Calculated properties

Q: What does GW (G₀W₀@r2SCAN) give for In2Sr2S5 (space group Ima2)?
A: The calculated Eg^dir is 1.609 eV.

Task: estimate the r2SCAN result for BaBiO4B (space group C2/m).
Answer: B/G 1.99, speed of longitudinal sound waves 3.70 km s⁻¹, shear wave velocity 2.03 km s⁻¹, mean acoustic wave velocity 2.26 km s⁻¹, T_Debye 269 K and minimum lattice thermal conductivity 0.69 W/m-K

Q: What does B3LYP give for Gd5Si3 (space group P6_3/mcm)?
A: The E_f is -0.7 eV per atom.

Q: What does r2SCAN+U+rVV10 give for Mn2TlK3Br9 (space group P-3m1)?
A: The average Bader charge of K is 0.90 e, the average Bader charge of Tl is 0.87 e, the average Bader charge of Mn is 1.36 e and the average Bader charge of Br is -0.70 e.

Task: estimate the r2SCAN result for GaIr2Mg (space group P4/mmm).
Answer: unscreened Drude plasma frequency ħω_p 6.85 eV, lowest principal unscreened plasma frequency 6.61 eV, lowest plasmon excitation energy 19.64 eV, solar absorptance of an opaque sample 39 %, T_vis of a 10 nm film 31 % and hyperbolic window width 0.00 eV

Q: What does PET-MAD-S 1.6 (machine-learned potential) give for Ba4AsS3 (space group Pm-3m) (under biaxial strain of +3.6% in the (111) plane, other dimensions fixed)?
A: The elastic strain energy is 24.35 meV atom⁻¹ and the mean in-plane stress σ∥ (positive = tensile) is 2.991 GPa.

Task: estimate the r2SCAN + SOC result for HfVGa (space group I4/mmm).
Answer: orbital magnetic moment of vanadium with spins along [1 −1 0] -0.047 Bohr magnetons and orbital magnetic moment of vanadium with spins along [110] -0.057 Bohr magnetons

Q: What does HSE06 give for C7H12O4 (space group C2)?
A: The calculated Eg is 5.9 eV.

Q: What does r2SCAN give for GaSc4N2S (space group P-6m2)?
A: The density of states at the Fermi energy is 0.40 per eV per atom.

Q: What does HSE06+D3 give for ZrClI3 (space group P6_3mc) (remark: doubtful: two programs disagree under rev-vdW-DF2)?
A: The mean atomic volume is 49 Å3/atom.

Q: What does r2SCAN give for BiAu4In2Sb (space group Amm2) (-0.8% strain applied along the [010] axis)?
A: The distance from In to its farthest first-shell neighbor is 3.218 angstrom and the average lateral strain is 0.309 %.

Q: What does r2SCAN give for Mg4Ca3SrSi8O24 (space group P2)?
A: The n(Si 3p) per atom summed over filled states is 0.9, the Si 3p-band center vs. VBM (occupied states) is -4.26 eV, the n(O 2p) per atom summed over filled states is 5.3 and the O 2p-band center vs. VBM (occupied states) is -2.46 eV.

Q: What does r2SCAN give for HfRh6Ga5 (space group Cmmm)?
A: The interband contribution to ε2 at 3 eV is 16 and the interband contribution to ε2 at 5 eV is 9.0.

Task: estimate the r2SCAN+rVV10 result for Sb(0001)/W-terminated WC(0001).
Answer: W_sep 1.70 J/m², interfacial work of adhesion (bounded above by 2γ of the metal) 0.60 J/m², Young's contact angle 0 ° and equilibrium interfacial distance d0 2.42 angstrom

Q: What does r2SCAN+rVV10 give for the (001) surface of Na3Ca2TaO6 (space group Fddd) (4.9 Å film)?
A: The surface ionization potential (IP) is 3.6 eV.

Task: estimate the r2SCAN result for Ba2CuIrO6 (space group I4/m).
Answer: electron effective mass 1.70 mₑ

Q: What does r2SCAN give for Al2Au6Ag (space group Amm2)?
A: The density of states at the Fermi energy is 0.22 per eV per atom.

Task: estimate the PET-OMAD-S (machine-learned potential) result for the (100) surface of Ti3GaC (space group P4/mbm) (11.6 Å film) (remark: doubtful).
Answer: surface energy σ 2.3 J/m²

Task: estimate the PBEsol result for TiVN2 (space group Fd-3m).
Answer: volumetric mass density 5.95 g/cc, energy relative to competing phases 98 meV atom⁻¹ and electronic DOS g(EF) 0.47 per eV per atom

Q: What does r2SCAN give for Ga2Al3PBi4 (space group R3m)?
A: The volumetric mass density is 6.108 g/cc, the mean nearest-neighbour distance is 2.630 angstrom, the lattice parameter a is 4.369 angstrom, the length of lattice vector c is 53.65 angstrom and the mean distance between the bismuth site and the 4 closest atoms is 2.715 angstrom.

Q: What does r2SCAN give for Zn2Sr3Si4 (space group C2/m)?
A: The unscreened Drude plasma frequency ħω_p is 2.38 eV, the lowest principal unscreened plasma frequency is 1.14 eV, the lowest plasmon excitation energy is 12.60 eV, the solar absorptance of an opaque sample is 59 %, the T_vis of a 10 nm film is 31 % and the hyperbolic window width is 0.11 eV.

Q: What does r2SCAN+rVV10 give for α2-Ti3Al(10-10) on hexagonal Ti(10-10)?
A: The W_sep is 4.81 J/m², the shortest interatomic distance across the interface is 2.87 angstrom and the contact potential difference V_CPD is -0.39 eV.

Task: estimate the LDA result for InLi2Cl3 (space group P-4m2) (under 4 GPa).
Answer: static dielectric constant 17

Task: estimate the PBEsol result for Ruddlesden–Popper Ta2SrK2O7 (under 9 GPa).
Answer: frequency of the lowest Γ-point optical mode (negative values denote imaginary frequencies) 69.31 cm-1, relative permittivity εr (electronic contribution, averaged over directions) 4.257, directionally averaged long-wavelength refractive index 2.063 and ne − no -0.112